{"formula": "SrSnO3", "sg": "C2/m", "xc": "PET-MAD-S 1.6 (machine-learned potential)", "cell volume (20 atoms) [Å³]": 300.6}
{"formula": "magnetite (Fe3O4)", "sg": "Fd-3m", "xc": "r²SCAN", "cell volume [Å³]": 583.0, "number of atoms in the cell": 56, "volume per atom [Å³]": 10.41}